First-principles data

MgCd2HgTe4 (space group P-42m), at 1 GPa / SG4 / lowest Γ-point phonon frequency excluding acoustic modes (imaginary reported as negative) 16.55 cm⁻¹
monoclinic VWN (space group P2/m, No. 10) / DFT (PBEsol) / lowest Γ-point phonon frequency excluding acoustic modes (imaginary reported as negative) 114.8 cm⁻¹ / e-ph coupling constant 0.441 / electron mean free path λ (300 K) 3.628 nm
trigonal Al6PAs4Sb (space group P3m1, No. 156) / PET-OMAD-S (machine-learned potential) / lowest Γ-point phonon frequency excluding acoustic modes (imaginary reported as negative) 38.02 cm⁻¹ / isotropic average of the lattice thermal conductivity tensor at 300 K 23.59 W m⁻¹ K⁻¹ / phonon thermal conductivity perpendicular to the c-axis at 300 K 28.28 W m⁻¹ K⁻¹ / κph ∥ c at 300 K 14.22 W m⁻¹ K⁻¹ / orientation-averaged phonon thermal conductivity at 300 K for isotopically pure material 23.73 W m⁻¹ K⁻¹
cubic RuTa2Ti (space group F-43m, No. 216), P = 9 GPa / N12 / lowest Γ-point phonon frequency excluding acoustic modes (imaginary reported as negative) 178.7 cm⁻¹
triclinic ordered BiAl0.75Ga0.25O3 (space group P-1, No. 2), cell parameters taken from Y4Al3GaO12 / DFT (PBEsol) / lowest Γ-point phonon frequency excluding acoustic modes (imaginary reported as negative) 71.32 cm⁻¹
rhombohedral LuHBr (space group R-3m, No. 166), cell parameters taken from LuHCl / rVV10 / lowest Γ-point phonon frequency excluding acoustic modes (imaginary reported as negative) 63.88 cm⁻¹
orthorhombic HgZnCaF6 (space group Imm2, No. 44) / DFT (PBEsol) / lowest Γ-point phonon frequency excluding acoustic modes (imaginary reported as negative) -57.30 cm⁻¹ / mean electronic dielectric constant ε∞ 2.968 / directionally averaged long-wavelength refractive index 1.723
rhombohedral ZnSrO2 (space group R-3m, No. 166) / rigid-ion Morse (force field) (remark: doubtful: it relaxed to a cell whose proportions differ from the given one's by over 8%) / lowest Γ-point phonon frequency excluding acoustic modes (imaginary reported as negative) -81.82 cm⁻¹
rhombohedral AlScBi2O6 (space group R3, No. 146) / r2SCAN+D3(BJ) / lowest Γ-point phonon frequency excluding acoustic modes (imaginary reported as negative) 77.20 cm⁻¹ / mean electronic dielectric constant ε∞ 5.576 / directionally averaged long-wavelength refractive index 2.361 / birefringence (ne − no) -0.061
trigonal Pd3Mg2Sb (space group P-3m1, No. 164), (0001) in-plane biaxial strain of +2.4% / hybrid DFT (HSE06) / lowest Γ-point phonon frequency excluding acoustic modes (imaginary reported as negative) 61.73 cm⁻¹
MnFe4Al3 (space group P4/mmm) / DFT (r2SCAN) (remark: doubtful: it relaxed to a cell whose proportions differ from the given one's by over 8%) / lowest Γ-point phonon frequency excluding acoustic modes (imaginary reported as negative) 93.40 cm⁻¹
monoclinic GaCa2Se4 (space group P2_1/c, No. 14) / DFT (r2SCAN) / lowest Γ-point phonon frequency excluding acoustic modes (imaginary reported as negative) 29.01 cm⁻¹